Computed values

Q: What does r²SCAN give for the (10-11) surface of rhombohedral B4C (terminated by a half layer of B, with C beneath, from the bulk band edges)?
A: The E_vac − E_CBM is 4.88 eV.

Q: What does r2SCAN, for the best-conducting or the mean polarisation give for orthorhombic ScAlGe in Cmcm, #63 (remark: above a zero of ε1 at 0.75 eV that is too damped to count)?
A: The lowest plasmon energy ħω_p (highest-conductivity or averaged polarization) is 16.17 eV.

Task: estimate the HSE06+SOC result for orthorhombic PbS in Cmcm, #63.
Answer: undoped thermopower at 600 K with ∇T along a 482 μV K⁻¹, undoped thermopower at 900 K with ∇T along a 436 μV K⁻¹, Seebeck coefficient Sb of the undoped material at 600 K -1120 μV K⁻¹, Seebeck coefficient Sb of the undoped material at 900 K -876 μV K⁻¹, Sc (undoped, 600 K) 297 μV K⁻¹ and Sc (undoped, 900 K) 239 μV K⁻¹

Q: What does r²SCAN give for Na4FeH6 in P4/mnc?
A: The E_f is -0.21 eV/atom.

Task: estimate the r²SCAN result for rhombohedral Ag2Al3 in R-3m, #166.
Answer: real part ε1 of the complex permittivity for 633 nm light -23 and imaginary part of the dielectric function at 633 nm 22

Q: What does r2SCAN+U shifted to the HSE06 gap give for Lu3U2O10 in C2/m?
A: The maximum theoretical PV efficiency for a 0.5-micrometer-thick absorber (direct absorption only) is 22.0 %.

Q: What does PBEsol give for trigonal Ca2CoO3 in P-3m1, #164?
A: The E_f is -2.17 eV/atom.

Q: What does r²SCAN give for orthorhombic Mo5Fe3 in Cmmm, #65 (remark: doubtful: it includes the strain energy of another functional's geometry)?
A: The E_f is 0.20 eV/atom.

Q: What does HSE06 give for rhombohedral Sc2SiSe in R-3m, #166?
A: The average DOS within approximately ±0.2 eV of the Fermi level is 0.137 states/eV per atom.

Task: estimate the r2SCAN+rVV10 result for trigonal Cs3Pb2Br9 in P-3m1, #164.
Answer: mean Bader atomic volume of cesium 39.9 Å^3, mean Bader atomic volume of lead 20.9 Å^3 and mean Bader atomic volume of bromine 39.1 Å^3

Q: What does r²SCAN give for hexagonal Mg2IrAl in P63/mmc, #194?
A: The unscreened plasma frequency is 5.09 eV, the r.m.s. Fermi speed is 5.43 ×10⁵ m/s, the λ × ρ0 is 11.9 ×10⁻¹⁶ Ω m², the minimum plasma frequency is 4.06 eV, the maximum plasma energy ħω_p is 5.53 eV and the best-axis ρλ is 11.4 ×10⁻¹⁶ Ω m².

Task: estimate the r²SCAN result for Zr3InN in C2/m.
Answer: ⟨q_Bader⟩(Zr) 1.07 e, ⟨q_Bader⟩(In) -1.21 e and ⟨q_Bader⟩(N) -1.99 e

Q: What does r²SCAN give for CaYCo4P4 in P4/mmm?
A: The absorptive part of the interband relative permittivity at 0.5 eV is 32, the absorptive part of the interband relative permittivity at 0.75 eV is 25, the absorptive part of the interband relative permittivity at 1 eV is 22, the absorptive part of the interband relative permittivity at 1.25 eV is 17, the absorptive part of the interband relative permittivity at 1.5 eV is 15 and the absorptive part of the interband relative permittivity at 2 eV is 15.

Q: What does HSE06 give for tetragonal PtZnC4N4 in P42/mcm, #132 (P = 3 GPa)?
A: The calculated band-gap energy is 5.06 eV.

Task: estimate the r²SCAN result for monoclinic Ba4RhAg2 in C2/m, #12.
Answer: ⟨q_Bader⟩(Ba) 0.93 e, ⟨q_Bader⟩(Rh) -1.80 e and ⟨q_Bader⟩(Ag) -0.95 e

Q: What does r²SCAN give for trigonal SrMgCu2Si2 in P-3m1, #164?
A: The 11 component of the elastic stiffness tensor in Voigt notation is 180 GPa, the 12 component of the elastic stiffness tensor in Voigt notation is 41.4 GPa, the 13 component of the elastic stiffness tensor in Voigt notation is 38.0 GPa, the 33 component of the elastic stiffness tensor in Voigt notation is 112 GPa, the 44 component of the elastic stiffness tensor in Voigt notation is 41.4 GPa and the 14 component of the elastic stiffness tensor in Voigt notation is 10.0 GPa.

Q: What does r2SCAN with HSE06 band edges give for interstitial Cl in NdOCl in P4/nmm (in the growth that favours it most)?
A: The formation energy at the VBM for charge state +1 is 2.65 eV, the formation energy at the VBM for charge state 0 is 4.46 eV and the formation energy at the VBM for charge state -1 is 5.83 eV.

Task: estimate the r²SCAN result for the (001) surface of tetragonal SrHfO3 in I4/mcm (ending in HfO2 over SrO, from the bulk band edges).
Answer: E_vac − E_VBM 5.72 eV

Task: estimate the r²SCAN result for orthorhombic TiV2As3 in Pmc21, #26.
Answer: worst-axis ρ0λ 352 ×10⁻¹⁶ Ω m²

Task: estimate the r2SCAN+U result for monoclinic MgMnP4O12 in C2/c, #15 (at T = 600 K).
Answer: κL 1.3 W/(m K), isotopically pure lattice thermal conductivity 1.3 W/(m K), polycrystalline lattice thermal conductivity (100 nm grain size) 1.2 W/(m K), lattice contribution to the thermal diffusivity 0.44 mm²/s and volumetric heat capacity at constant volume 2.86 MJ/(m³ K)

Task: estimate the r²SCAN result for SmNi2B2 in C2/c.
Answer: real part ε1 of the complex permittivity for 633 nm light 1.3 and imaginary part of the dielectric function at 633 nm 16

Task: estimate the r²SCAN result for cubic TiTaW2 in F-43m, #216.
Answer: unscreened plasma frequency 7.57 eV, r.m.s. Fermi speed 5.78 ×10⁵ m/s and λ × ρ0 5.18 ×10⁻¹⁶ Ω m²

Q: What does r2SCAN shifted to the HSE06 gap give for monoclinic Hf2Rh2SbAs in Pm, #6?
A: The long-wavelength refractive index is 3.82, the ε_inf is 14.6, the RI at 589 nm is 4.45, the optical anisotropy Δn in the long-wavelength limit is 0.004, the refractive-index anisotropy at 589 nm is 0.007 and the lowest photon energy with direct absorption coefficient α_dir ≥ 1 μm⁻¹ is 1.38 eV.

Q: What does PBEsol give for the (11-20) surface of trigonal CaIn2Ge2 in P-3m1, #164 (4.4 Å thick)?
A: The E_vac − E_CBM is 3.95 eV.

Q: What does r2SCAN+rVV10 give for monoclinic CsOsOBr4 in C2/m, #12?
A: The Vzz at the Cs nucleus is 9.47 ×10²¹ V/m², the EFG asymmetry parameter η at the Cs site is 0.87, the abs(CQ) for Cs is 0.786 MHz, the highest Cs NQR frequency is 0.155 MHz, the Vzz at the O nucleus is 5.32 ×10²¹ V/m² and the EFG asymmetry parameter η at the O site is 0.14.

Q: What does r²SCAN give for CuAuSi in Fmmm?
A: The unscreened plasma frequency is 4.61 eV, the r.m.s. Fermi speed is 9.41 ×10⁵ m/s, the λ × ρ0 is 22.3 ×10⁻¹⁶ Ω m², the minimum plasma frequency is 3.78 eV, the maximum plasma energy ħω_p is 5.35 eV and the best-axis ρλ is 17.3 ×10⁻¹⁶ Ω m².

Task: estimate the r2SCAN+rVV10 result for trigonal KPbRhCl6 in P-31c, #163.
Answer: E_f -1.36 eV/atom

Q: What does r²SCAN give for Pr(OH)3 in P63/m (remark: without LO-TO splitting)?
A: The highest phonon wavenumber at q = 0 (without LO–TO splitting) is 3801 cm⁻¹.

Task: estimate the r2SCAN-L result for monoclinic Mg6Te5Se in C2/m, #12 (sheared by +2.4% between the [001] and [010] axes).
Answer: reciprocal of the direction-averaged inverse hole effective mass 0.387 m_e

Q: What does r2SCAN+rVV10 give for amorphous 60.1ZnO-20.8SiO2-9.3In2O3-9.8WO3 (mol%) (remark: a learned potential made the glass)?
A: The density (d) is 5.460 g/cm³, the elastic modulus is 80.176 GPa, the average cation coordination is 4.607, the average nearest-neighbor bond length is 1.954 Å and the ΔEf is -2.034 eV/atom.

Task: estimate the r²SCAN result for cubic LiCu2Ge in Fm-3m, #225.
Answer: L* 59, CIELAB a* (+ red, − green) 49, yellowness (b*) -17 and metric chroma C*ab 52

Q: What does r²SCAN give for the (110) surface of tetragonal ordered AlSb0.5As0.5 in I-42d, #122?
A: The specific surface energy is 0.72 J/m2.